First-principles data

With DFT-r2SCAN, we obtain for tetragonal Ir2InGa2 [P4/nmm, No. 129] a cell volume (Z = 2) of 171.3 Å³ and a volume per atom of 17.13 Å³.
Calculations on tetragonal Si3N4 [I-42m, No. 121] with r²SCAN+rVV10 yield a cell volume (Z = 2) of 140.7 Å³.